cubic BaPdGe [P2₁3, no. 198] by r2SCAN meta-GGA => E_f -0.8 eV/atom
MnFeCo [Pnma] by r2SCAN meta-GGA => E_f 0.0 eV/atom
Cs2NaWCl6 [Fm-3m] by r2SCAN+rVV10 => E_f -1.8 eV/atom
K2CaSiO4 [I-4] by r2SCAN meta-GGA => E_f -2.7 eV/atom
CaBiO2I [I4mm] by r2SCAN meta-GGA => E_f -2.0 eV/atom
cubic perovskite AgNiF3 [Pm-3m] by r2SCAN+rVV10 => E_f -1.8 eV/atom
monoclinic Ba₅Te₂O₁₁ [C2/m, no. 12] by r2SCAN+rVV10 => E_f -2.5 eV/atom
TaTiMo2 [Fm-3m] by PET-MAD-S 1.6 (machine-learned potential) => E_f -0.2 eV/atom
hexagonal Pd₆AuCd [P6̄m2, no. 187] by r2SCAN meta-GGA => E_f -0.2 eV/atom
orthorhombic Y₂Ru₃Ge₅ [Ibam, no. 72] by r2SCAN meta-GGA => E_f -0.7 eV/atom
CrFeP4 [P2/m] by r2SCAN meta-GGA => E_f -0.4 eV/atom
orthorhombic ordered Al₀.₇₅In₀.₂₅P₀.₅As₀.₅ [Fmm2, no. 42] by DFT (PBE) => E_f -0.5 eV/atom